Computed values

Bi<sub>2</sub>TeSe<sub>2</sub> (space group R3m); r2SCAN+rVV10 and r2SCAN (remark: signs depend on the cell's orientation); piezoelectric stress coefficient (e15) -0.23 C/m²; piezoelectric stress coefficient (e22) 0.23 C/m²; piezoelectric stress coefficient (e31) -0.17 C/m²; piezoelectric stress coefficient (e33) -0.44 C/m²
CuCo<sub>4</sub>InSe<sub>8</sub> (space group F-43m); r2SCAN (remark: signs depend on the cell's orientation); piezoelectric stress coefficient (e14) 0.20 C/m²
HgZnS2 (space group Pna21); r2SCAN (remark: signs depend on the cell's orientation); piezoelectric stress coefficient (e15) 0.25 C/m²; piezoelectric stress coefficient (e24) 0.24 C/m²; piezoelectric stress coefficient (e31) 0.29 C/m²; piezoelectric stress coefficient (e32) 0.33 C/m²; piezoelectric stress coefficient (e33) -0.45 C/m²
W<sub>2</sub>SeS<sub>3</sub> (space group Pm); r2SCAN+rVV10 and r2SCAN (remark: signs depend on the cell's orientation); piezoelectric stress coefficient (e31) -0.02 C/m²; piezoelectric stress coefficient (e32) -0.01 C/m²; piezoelectric stress coefficient (e33) -0.05 C/m²; piezoelectric stress coefficient (e35) 0.00 C/m²